Computed values

Task: estimate the r2SCAN+rVV10 result for CoCl2 [P-3m1] (remark: other calculations of this phase find no net moment).
Answer: total spin moment per formula unit 3.0 μB

Task: estimate the r²SCAN result for Al6Cu6Y [Immm].
Answer: total spin moment per formula unit 0.00 μB

Task: estimate the r²SCAN result for Al2Ni3Si [P212121].
Answer: total spin moment per formula unit 0.00 μB

Q: What does PBEsol+SOC give for Co6Ta2B [Fm-3m] (remark: other calculations of this phase find no net moment)?
A: The total spin moment per formula unit is 0.76 μB.

Q: What does r²SCAN give for LaSrKF6 [Imm2]?
A: The total spin moment per formula unit is 0.00 μB.

Task: estimate the PBE result for SrGeN2 [I-42d].
Answer: total spin moment per formula unit 0.00 μB

Task: estimate the r²SCAN result for Sc4NiIr2 [R-3m].
Answer: total spin moment per formula unit 0.00 μB

Task: estimate the PBEsol result for FeCaO4 [I41/a].
Answer: total spin moment per formula unit 0.00 μB

Q: What does r²SCAN give for Mn3P [I4/mmm]?
A: The total spin moment per formula unit is 1.38 μB.

Task: estimate the r²SCAN result for MnNb3O6 [C2/m].
Answer: total spin moment per formula unit 0.00 μB

Task: estimate the r²SCAN result for ZnCdGeO4 [I212121].
Answer: total spin moment per formula unit 0.00 μB

Q: What does r2SCAN+rVV10 give for GeMoO5 [Pnma]?
A: The total spin moment per formula unit is 0.00 μB.

Q: What does r²SCAN give for Al3CuNiCoZr3 [P-6]?
A: The total spin moment per formula unit is 0.00 μB.

Task: estimate the PBE result for Fe3P2O10 [C2/m] (remark: another spin order may be lower).
Answer: total spin moment per formula unit 11.76 μB

Q: What does r2SCAN+D4 give for S2N2 [P21/c]?
A: The total spin moment per formula unit is 0.00 μB.

Task: estimate the r2SCAN+rVV10 result for AgSbTe2 [Fd-3m].
Answer: total spin moment per formula unit 0.00 μB

Q: What does r²SCAN give for OsLiF6 [R-3] (remark: other calculations of this phase find no net moment)?
A: The total spin moment per formula unit is 3.00 μB.

Q: What does r²SCAN give for Mn2MgSr2As2O2 [I4/mmm]?
A: The total spin moment per formula unit is 0.00 μB.

Q: What does HSE06 give for FeSnH [Pmma] (remark: another spin order may be lower)?
A: The total spin moment per formula unit is 1.98 μB.

Q: What does r²SCAN give for monoclinic TaLaO4?
A: The total spin moment per formula unit is 0.00 μB.

Task: estimate the r2SCAN+U result for CoO2 [Pbcn].
Answer: total spin moment per formula unit 1.00 μB

Task: estimate the LDA result for TaTe2 [P63/mmc].
Answer: total spin moment per formula unit 0.00 μB

Q: What does HSE06 give for Ag5Co2S4Br [Imm2]?
A: The total spin moment per formula unit is 0.00 μB.

Q: What does r2SCANh give for Sc2HgO4 [C2/m]?
A: The total spin moment per formula unit is 0.00 μB.